Simulation summary

With r2SCAN+rVV10, we obtain for GaYTe2 [P2_1/m] a total spin moment of 0.00 μB/formula unit.
Calculations on La2Co9Si [Immm] with r2SCAN yield a net moment of 14.15 μB/formula unit.
Calculations on Fe7Re2Mo4 [R-3m] with PBE yield a net moment of 0.00 μB/formula unit.
Calculations on Fe2NiSb2 [P-6m2] with r2SCAN yield a net magnetic moment of 0.00 μB per formula unit.
With PBEsol+U, we obtain for H4FeO2Cl2 [C2/m] (remark: other calculations of this phase find no net moment) a net magnetic moment of 4.00 μB/formula unit.
Calculations on Rh2Si [Pnma] with r2SCAN yield a magnetic moment of 0.00 μB/formula unit.
Calculations on Cu2RuCa3 [Cmcm] with r2SCAN yield a net moment per formula unit of 0.00 μB.
With r2SCAN, we obtain for CaBaGe [P6_3/mmc] a net magnetic moment of 0.00 μB per formula unit.
With r2SCAN, we obtain for NbLiN2 [Pnma] a net magnetic moment per formula unit of 0.00 μB.
With r2SCAN, we obtain for VMnCa2O6 [I4/mmm] a total magnetic moment per formula unit of 0.00 μB.
Calculations on Ce3NaK4Se8 [R-3m] with r2SCAN+rVV10 yield a net magnetic moment per formula unit of 1.00 μB.
With r2SCAN+rVV10, we obtain for Sr4SiP4 [P-43n] a magnetic moment of 0.00 μB/formula unit.
With WC, we obtain for VNaCs2I6 [P-3m1] (remark: another spin order may be lower) a total magnetic moment of 2.0 μB per formula unit.
With r2SCAN, we obtain for ScNb2N3 [C2/m] a magnetic moment of 0.00 μB per formula unit.
Calculations on Zr3TiN4 [Pm-3m] with r2SCAN (remark: the magnetic order is undecided) yield a magnetic moment per formula unit of 0.00 μB.
Calculations on Al2LaGe2 [P-3m1] with r2SCAN yield a total magnetic moment of 0.00 μB per formula unit.